{"compound": "Y3Ir2Ge3", "space_group": "Cmcm", "method": "r2SCAN", "imaginary part of the interband dielectric function at 3 eV": 13, "imaginary part of the interband dielectric function at 5 eV": 9.0}
{"compound": "BaCuAl2", "space_group": "Cmcm", "method": "r2SCAN", "ωp (E ∥ a) [eV]": 4.5, "ωp (E ∥ b) [eV]": 3.3, "ωp (E ∥ c) [eV]": 4.6}
{"compound": "tetragonal scheelite bismuth vanadate", "system": "F_O", "method": "r²SCAN with HSE06 band edges", "remark": "further charges may be stable", "(+/0) CTL above the VBM [eV]": 2.19, "(+/0) CTL below the CBM [eV]": 1.09}
{"compound": "NbSn", "space_group": "I4/mmm, no. 139", "system": "[001] axis strained uniaxially by -0.8%", "method": "OFR2", "average DOS within approximately ±0.2 eV of the Fermi level [states/eV per atom]": 0.697, "Fermi-surface average of vF [10⁵ m/s]": 3.399}
{"compound": "La2Ge2Te", "space_group": "R-3m, no. 166", "method": "r²SCAN+rVV10", "bandwidth of hyperbolic dispersion [eV]": 0.00, "interband ε2 averaged over 800–2500 nm": 25}
{"compound": "VCr2B6", "space_group": "P6/mmm, no. 191", "method": "r2SCAN", "maximum spin moment within an atomic sphere [μ_B]": 1.97}
{"compound": "Al2Ti2O7", "space_group": "C2/m, no. 12", "method": "HSE06", "⟨dNN⟩ (Al site, 6-fold coordination) [Å]": 1.987}
{"compound": "Sr2PdMoO6", "space_group": "C2/m, no. 12", "method": "r2SCAN", "rigidity modulus [GPa]": 39.9, "Young's modulus (Y) [GPa]": 108, "ν": 0.36, "mass per unit volume [g/cm^3]": 5.79, "incompressibility K [GPa]": 117, "universal anisotropy": 3.3}
{"compound": "ordered In0.5Ga0.5P0.5Sb0.5", "space_group": "P222_1, no. 17", "method": "PBE0-1/3", "calculated min. direct gap [eV]": 1.541}
{"compound": "Zr5Rh3", "space_group": "P63/mcm", "method": "r2SCAN", "bandwidth of hyperbolic dispersion [eV]": 0.00, "interband ε2 averaged over 800–2500 nm": 48}
{"compound": "Hg7SeTe6", "space_group": "Cm, no. 8", "system": "neutral Vac_Te (site 1 of 6), supercell size: 42 atoms, reference: pure elements", "method": "HSE06", "remark": "doubtful: it includes the strain energy of another functional's geometry", "defect formation energy [eV]": 1.80}
{"compound": "Ag2Cu2Sn", "space_group": "I4mm, no. 107", "method": "HSE06", "minimum optical phonon frequency ω_min at the Γ point (imaginary modes negative) [cm^-1]": 66.22}
{"compound": "Na3Li2SbO5", "space_group": "Cm, no. 8", "method": "AM05", "remark": "doubtful: it includes the strain energy of another functional's geometry", "ΔEf [eV/atom]": -1.58}
{"compound": "Cu2MgSiSeS3", "space_group": "Cm", "system": "Si vacancy", "method": "HSE06", "(3-/4-) CTL above the VBM [eV]": 2.31, "(3-/4-) CTL below the CBM [eV]": 0.38}
{"compound": "Y(CH3ON)2(HCO2)3", "space_group": "C2, no. 5", "method": "r²SCAN shifted to the HSE06 gap", "direct-transition absorption onset at α = 1 × 10⁴ cm⁻¹ [eV]": 6.51, "calculated absorption onset relative to the band gap [eV]": 0.06, "direct-transition absorption onset at α = 10 × 10⁴ cm⁻¹ [eV]": 6.79, "α_direct at λ = 589 nm [per μm]": 0.00, "theoretical maximum power conversion efficiency of a 0.5 μm thick solar cell from direct absorption [%]": 0.0}
{"compound": "ZnSnP14", "space_group": "Pnma, no. 62", "system": "small electron polaron", "method": "r2SCAN", "remark": "no self-trapped carrier was found", "polaron self-trapping energy [eV]": 0.00}
{"compound": "CuAlSeS", "space_group": "Cc, no. 9", "system": "at 300 kelvin", "method": "r2SCAN", "50% quantile of the κL-weighted phonon frequency distribution for a 100 nm grain size [cm^-1]": 47, "90% quantile of the κL-weighted phonon frequency distribution for a 100 nm grain size [cm^-1]": 138}
{"compound": "CoNi12Al3", "space_group": "P4/mmm, no. 123", "method": "r²SCAN with spin–orbit coupling", "orbital moment of Co for c-axis magnetisation [μ_B]": 0.073, "cobalt orbital moment m_orb for S ∥ a [μ_B]": 0.078}
{"compound": "Ni6Ge2Si", "space_group": "P-62m, no. 189", "method": "PBEsol", "a-axis lattice constant [Å]": 6.421, "cell length c [Å]": 2.841}
{"compound": "Co7Zn", "space_group": "P-6m2, no. 187", "method": "the RPA on formation and cohesion (on r²SCAN's orbitals)", "remark": "from ferromagnetic hcp Co", "formation energy E_f at the RPA level [eV/atom]": 0.05}
{"compound": "ZrTi3N", "space_group": "Pm-3m", "method": "r2SCAN", "Raman scattering efficiency S of the strongest mode [×10⁻⁹ per cm per sr]": 0, "differential Raman cross section per unit volume summed over all lines [×10⁻⁹ per cm per sr]": 0}
{"compound": "aluminum nitride", "system": "Sc_Al–Ti_Al pair", "method": "r2SCAN", "(+/0) CTL above the VBM [eV]": 3.19, "(0/-) CTL above the VBM [eV]": 4.16}
{"compound": "Ca2InRuO6", "space_group": "P2_1/c, no. 14", "method": "r2SCAN", "∂Eg/∂p [meV/GPa]": 1.9, "calculated volumetric deformation potential of the energy gap [eV]": -0.30, "calculated direct band gap deformation potential ∂Eg,dir/∂ln V [eV]": -0.33, "normalized volume derivative of the magnetic moment, (V/M)(dM/dV)": 0.09, "incompressibility K [GPa]": 163}
{"compound": "Ba2PtCoSb2", "space_group": "P-6m2, no. 187", "method": "PBEsol", "aggregate shear-wave velocity VS [km/s]": 1.795, "Debye temperature (elastic) [K]": 196.7}